NaRb2Br3 (space group #15) by r2SCAN+rVV10 -> EFG Vzz (Rb) -1.33 ×10²¹ V/m², Rb quadrupolar asymmetry parameter ηQ 0.98, magnitude of the Rb quadrupole coupling constant 4.28 MHz, highest NQR transition frequency for Rb 2.46 MHz, EFG Vzz (Na) 0.41 ×10²¹ V/m², Na quadrupolar asymmetry parameter ηQ 0.89
GdKPo2 (space group #166) by r2SCAN+rVV10 -> EFG Vzz (K) -0.72 ×10²¹ V/m², K quadrupolar asymmetry parameter ηQ 0.01, magnitude of the K quadrupole coupling constant 1.05 MHz, highest NQR transition frequency for K 0.523 MHz, EFG Vzz (Gd) -0.044 ×10²¹ V/m², Gd quadrupolar asymmetry parameter ηQ 0.61
BaCo2Ga6Al3 (space group P6/mmm) by r2SCAN -> EFG Vzz (Al) -6.20 ×10²¹ V/m², Al quadrupolar asymmetry parameter ηQ 0.30, magnitude of the Al quadrupole coupling constant 22.0 MHz, highest NQR transition frequency for Al 6.49 MHz
CsCO (space group I4/mmm) by r2SCAN -> EFG Vzz (O) 16.0 ×10²¹ V/m², O quadrupolar asymmetry parameter ηQ 0.00, magnitude of the O quadrupole coupling constant 9.88 MHz, highest NQR transition frequency for O 2.96 MHz
PuCdBaO5 (space group #15) by r2SCAN+U -> EFG Vzz (Ba) 16.2 ×10²¹ V/m², Ba quadrupolar asymmetry parameter ηQ 0.08, magnitude of the Ba quadrupole coupling constant 92.3 MHz, highest NQR transition frequency for Ba 46.2 MHz, EFG Vzz (Cd) 11.4 ×10²¹ V/m², Cd quadrupolar asymmetry parameter ηQ 0.89
BaRhBN (space group P4/nmm) by r2SCAN -> EFG Vzz (B) -2.22 ×10²¹ V/m², B quadrupolar asymmetry parameter ηQ 0.00, magnitude of the B quadrupole coupling constant 2.18 MHz, highest NQR transition frequency for B 1.09 MHz, EFG Vzz (N) -2.00 ×10²¹ V/m², N quadrupolar asymmetry parameter ηQ 0.00
AlIr2HfLa (space group #119) by r2SCAN -> EFG Vzz (Al) 0.32 ×10²¹ V/m², Al quadrupolar asymmetry parameter ηQ 0.00, magnitude of the Al quadrupole coupling constant 1.13 MHz, highest NQR transition frequency for Al 0.338 MHz
TlCuScS3 (space group P21/m) by r2SCAN -> EFG Vzz (Tl) -4.87 ×10²¹ V/m², Tl quadrupolar asymmetry parameter ηQ 0.03, EFG Vzz (Cu) -5.86 ×10²¹ V/m², Cu quadrupolar asymmetry parameter ηQ 0.49, magnitude of the Cu quadrupole coupling constant 31.2 MHz, highest NQR transition frequency for Cu 16.2 MHz
Mg2KCs2H7 (space group #139) by r2SCAN -> EFG Vzz (Cs) 3.66 ×10²¹ V/m², Cs quadrupolar asymmetry parameter ηQ 0.00, magnitude of the Cs quadrupole coupling constant 0.304 MHz, highest NQR transition frequency for Cs 0.065 MHz, EFG Vzz (K) -0.065 ×10²¹ V/m², K quadrupolar asymmetry parameter ηQ 0.00
Ga3Ru4V (space group #139) by r2SCAN -> EFG Vzz (V) -0.84 ×10²¹ V/m², V quadrupolar asymmetry parameter ηQ 0.00, magnitude of the V quadrupole coupling constant 1.05 MHz, highest NQR transition frequency for V 0.226 MHz, EFG Vzz (Ru) 0.67 ×10²¹ V/m², Ru quadrupolar asymmetry parameter ηQ 0.34
MnPrSi (space group #129) by r2SCAN -> EFG Vzz (Mn) -0.35 ×10²¹ V/m², Mn quadrupolar asymmetry parameter ηQ 0.00, magnitude of the Mn quadrupole coupling constant 2.80 MHz, highest NQR transition frequency for Mn 0.840 MHz, EFG Vzz (Si) 1.01 ×10²¹ V/m², Si quadrupolar asymmetry parameter ηQ 0.10
Al4NiFeY2 (space group #38) by r2SCAN -> EFG Vzz (Fe) -1.79 ×10²¹ V/m², Fe quadrupolar asymmetry parameter ηQ 0.06, EFG Vzz (Ni) 3.02 ×10²¹ V/m², Ni quadrupolar asymmetry parameter ηQ 0.06, magnitude of the Ni quadrupole coupling constant 11.8 MHz, highest NQR transition frequency for Ni 5.92 MHz